## Th2Al2C3 in Pnnm
r²SCAN results
magnitude of the Al quadrupole coupling constant: 4.17 MHz
position of the highest-frequency peak in the aluminum NQR spectrum: 1.24 MHz

## NaCrW2O8 in P2/c, monoclinic
r²SCAN+U results
magnitude of the Cr quadrupole coupling constant: 1.70 MHz
position of the highest-frequency peak in the chromium NQR spectrum: 0.875 MHz
electric field gradient Vzz at W: 18.9 ×10²¹ V/m²
asymmetry parameter of the electric field gradient at W: 0.96